BiCdTe3Tl in R3m by r²SCAN with spin-orbit coupling -> valley splitting of the valence edge in r2SCAN 0.000 meV
AgAlTe2 in P-4m2 by r²SCAN with spin-orbit coupling -> valley splitting of the valence edge in r2SCAN 0.000 meV